{"compound": "TaTiSe4", "space_group": "P-3m1, No. 164", "method": "r2SCAN+D3(BJ)", "volume [Å³/atom]": 21.9}
{"compound": "CeYO2Se", "space_group": "Cm", "method": "DFT (r2SCAN)", "volume [Å³/atom]": 19.8}